Q: What does r²SCAN give for NiAuZn (space group Cm, #8)?
A: The ⟨q_Bader⟩(Ni) is 0.07 e, the ⟨q_Bader⟩(Au) is -0.59 e and the ⟨q_Bader⟩(Zn) is 0.52 e.

Task: estimate the r²SCAN result for RuIrZnSn (space group F-43m, #216).
Answer: formation energy per atom -0.2 eV atom⁻¹

Task: estimate the rVV10 result for AuTlBr4 (space group C2/m, #12) (-2.25% biaxial strain in the (010) plane, other dimensions held).
Answer: min. optical phonon freq. at Γ (imag. as negative) 38.11 1/cm

Task: estimate the rev-vdW-DF2 result for LuNi3Si2 (space group P6/mmm, #191) (+0.5% biaxial strain in the (0001) plane).
Answer: N(E) within ~0.2 eV of E_F 0.663 states/eV per atom

Q: What does r2SCAN with the gap of HSE06, with independent particles give for cubic diindium trioxide?
A: The highest principal refractive index n_max (633 nm) is 2.04.

Task: estimate the r²SCAN result for CdZnS2 (space group Pmc21) (at 300 K).
Answer: frequency below which phonons contribute 50% of κ_L in 100 nm grains 56 1/cm and frequency below which phonons contribute 90% of κ_L in 100 nm grains 128 1/cm

Task: estimate the HSE06 result for Cl-site O in AcCl3 (actinium(III) chloride) (space group P6_3/m, #176).
Answer: (+2/+1) double donor level above the valence band 0.04 eV, (+2/+1) double donor level below the conduction band 6.33 eV, (+1/0) donor level above the valence band 1.68 eV, (+1/0) donor level below the conduction band 4.69 eV, (0/-1) acceptor level above the valence band 1.70 eV and (0/-1) acceptor level below the conduction band 4.67 eV

Q: What does r2SCAN+rVV10 give for La2AgBi4 (space group P-4m2, #115)?
A: The density of states at the Fermi level with spin-orbit coupling is 0.49 per eV per atom.

Q: What does HSE06 give for Cs2La2ZrSe6 (space group C2/m, #12)?
A: The computed bandgap is 2.5 eV.

Task: estimate the r²SCAN result for RhAuSn4 (space group P4/mmm).
Answer: plasma frequency ω_p 5.47 eV, √⟨v_F²⟩ 8.90 ×10⁵ m/s, resistivity–mean free path product (ρλ) 15.4 ×10⁻¹⁶ Ω m², smallest intraband plasma frequency 5.26 eV, maximum plasma energy ħω_p 5.87 eV and product of bulk resistivity and mean free path (ρ_0λ) along the optimal axis 13.4 ×10⁻¹⁶ Ω m²

Q: What does HSE06 give for a (10-11) slab of RbSbF6 (rubidium hexafluoroantimonate) (space group R-3, #148) (terminated by a half-occupied layer of Rb over F, from the bulk band edges)?
A: The surface ionization potential (IP) is 9.6 eV.

Task: estimate the r²SCAN result for Ni4Rh7Ir (space group P-1, #2).
Answer: plasma frequency ω_p 4.63 eV, √⟨v_F²⟩ 2.95 ×10⁵ m/s, resistivity–mean free path product (ρλ) 7.67 ×10⁻¹⁶ Ω m², smallest intraband plasma frequency 4.23 eV, maximum plasma energy ħω_p 5.12 eV and product of bulk resistivity and mean free path (ρ_0λ) along the optimal axis 6.54 ×10⁻¹⁶ Ω m²